First-principles data

1. hexagonal Cr<sub>3</sub>Ge<sub>2</sub>Zr (space group P6<sub>3</sub>/mmc, No. 194): r2SCAN + spin-orbit coupling spin part of the magnetisation 0.25 T
2. tetragonal MnPd<sub>7</sub>Te<sub>2</sub> (space group I4/mmm, No. 139): r2SCAN + spin-orbit coupling spin part of the magnetisation 0.31 T
3. tetragonal PdPt<sub>4</sub>Rh<sub>3</sub> (space group I4/mmm, No. 139): r2SCAN + spin-orbit coupling spin part of the magnetisation 0.44 T
4. Ba2GdNbO6 (space group I4/m): r2SCAN + spin-orbit coupling spin part of the magnetisation 0.53 T
5. monoclinic MnNi<sub>4</sub>Zn (space group C2/m, No. 12): r2SCAN + spin-orbit coupling spin part of the magnetisation 0.93 T
6. orthorhombic Cu<sub>2</sub>F<sub>6</sub>In (space group Pnnm, No. 58): r2SCAN + spin-orbit coupling spin part of the magnetisation 0.10 T
7. tetragonal NiPdPt<sub>4</sub> (space group P4/mmm, No. 123): r2SCAN + spin-orbit coupling spin part of the magnetisation 0.36 T
8. monoclinic Al<sub>3</sub>Co<sub>7</sub> (space group C2/m, No. 12): r2SCAN + spin-orbit coupling spin part of the magnetisation 1.08 T
9. cubic Fe<sub>2</sub>Nb (space group Fd-3m, No. 227): r2SCAN + spin-orbit coupling spin part of the magnetisation 1.25 T
10. cubic Fe<sub>2</sub>Re<sub>3</sub> (space group P4<sub>1</sub>32, No. 213): r2SCAN + spin-orbit coupling spin part of the magnetisation 0.68 T
11. orthorhombic Br<sub>8</sub>CrLi<sub>5</sub> (space group Cmmm, No. 65): r2SCAN + spin-orbit coupling spin part of the magnetisation 0.11 T
12. NiPd6Sb (space group C2/m): r2SCAN + spin-orbit coupling spin part of the magnetisation 0.15 T